Reported measurements

formula & method & ordered moment [μB] \\
\hline
ErTiO3 (polycrystal, for Er) & experiment & 8.5 \\
NpAs (Fm-3m, NaCl type, field-induced ferromagnetic state at 50 kOe, for Np) & experiment & 2.5 \\
Gd2Mo2O7 (Fd-3m, pyrochlore, saturation value, for Gd) & experiment & 5.7 \\